Calculated properties

Within r2SCAN with HSE06's shift, amorphous Ge38Sb27Se35 (remark: a learned potential made the glass) is found to have a refractive index at 1550 nm of 4.430.

Within r2SCAN with HSE06's shift, Te-Sb-Ge glass (36 at.% Sb and 17 at.% Ge, balance Te) (remark: a learned potential made the glass) is found to have a refractive index at 1550 nm of 5.461.

Te-Si-Ge glass (23 at.% Si and 5 at.% Ge, balance Te) was studied in r2SCAN with HSE06's shift (remark: a learned potential made the glass), where its refractive index at 1550 nm equals 3.291.

Te-Sb-Ga glass (21 at.% Sb and 14 at.% Ga, balance Te) was studied in r2SCAN with HSE06's shift (remark: a learned potential made the glass), where its refractive index at 1550 nm equals 4.292.

Within r2SCAN with HSE06's shift, AsSe$_{9}$ glass (remark: a learned potential made the glass) is found to have a refractive index at 1550 nm of 2.677.

GaTe$_{9}$ glass was studied in r2SCAN with HSE06's shift (remark: a learned potential made the glass), where its refractive index at 1550 nm equals 4.661.

As-Ge-Se glass (32 at.% Ge and 32 at.% Se, balance As) was studied in r2SCAN with HSE06's shift (remark: a learned potential made the glass), where its refractive index at 1550 nm equals 3.563.

Te-Sb-In glass (28 at.% Sb and 12 at.% In, balance Te) was studied in r2SCAN with HSE06's shift (remark: a learned potential made the glass), where its refractive index at 1550 nm equals 4.666.

Within r2SCAN with HSE06's shift, S-Te-Ge-Si glass (45 at.% Te, 5 at.% Ge and 5 at.% Si, balance S) (remark: a learned potential made the glass) is found to have a refractive index at 1550 nm of 3.373.

Within r2SCAN with HSE06's shift, Ge-Te-As-Se glass (22 at.% Te, 21 at.% As and 16 at.% Se, balance Ge) (remark: a learned potential made the glass) is found to have a refractive index at 1550 nm of 4.280.

amorphous Ge21Sb6Se73 was studied in r2SCAN with HSE06's shift (remark: a learned potential made the glass), where its refractive index at 1550 nm equals 2.574.

Te-As-Sn glass (14 at.% As and 11 at.% Sn, balance Te) was studied in r2SCAN with HSE06's shift (remark: a learned potential made the glass), where its refractive index at 1550 nm equals 4.966.

Within r2SCAN with HSE06's shift, Ge-Te-Sb-S glass (30 at.% Te, 26 at.% Sb and 11 at.% S, balance Ge) (remark: a learned potential made the glass) is found to have a refractive index at 1550 nm of 4.971.

Within r2SCAN with HSE06's shift, Sb-S-Ge glass (35 at.% S and 27 at.% Ge, balance Sb) (remark: a learned potential made the glass) is found to have a refractive index at 1550 nm of 4.325.

Ge-Te-Si glass (33 at.% Te and 31 at.% Si, balance Ge) was studied in r2SCAN with HSE06's shift (remark: a learned potential made the glass), where its refractive index at 1550 nm equals 4.221.

Within r2SCAN with HSE06's shift, Se-Ge-As glass (34 at.% Ge and 30 at.% As, balance Se) (remark: a learned potential made the glass) is found to have a refractive index at 1550 nm of 3.504.

Se-Si-Ge glass (23 at.% Si and 14 at.% Ge, balance Se) was studied in r2SCAN with HSE06's shift (remark: a learned potential made the glass), where its refractive index at 1550 nm equals 2.287.

Within r2SCAN with HSE06's shift, amorphous Ge18Se29Te27S26 (remark: a learned potential made the glass) is found to have a refractive index at 1550 nm of 2.889.

Within r2SCAN with HSE06's shift, Ge-As-Te glass (31 at.% As and 30 at.% Te, balance Ge) (remark: a learned potential made the glass) is found to have a refractive index at 1550 nm of 4.694.

Within r2SCAN with HSE06's shift, Se-Sb-Ge glass (24 at.% Sb and 16 at.% Ge, balance Se) (remark: a learned potential made the glass) is found to have a refractive index at 1550 nm of 3.030.

Within r2SCAN with HSE06's shift, Te-Sb glass (29 at.% Sb, balance Te) (remark: a learned potential made the glass) is found to have a refractive index at 1550 nm of 5.004.

Within r2SCAN with HSE06's shift, Se-Sb-Ge glass (22 at.% Sb and 20 at.% Ge, balance Se) (remark: a learned potential made the glass) is found to have a refractive index at 1550 nm of 3.167.

Within r2SCAN with HSE06's shift, Se-P glass (8 at.% P, balance Se) (remark: a learned potential made the glass) is found to have a refractive index at 1550 nm of 2.651.

Te-Ga-Ge glass (26 at.% Ga and 12 at.% Ge, balance Te) was studied in r2SCAN with HSE06's shift (remark: a learned potential made the glass), where its refractive index at 1550 nm equals 3.658.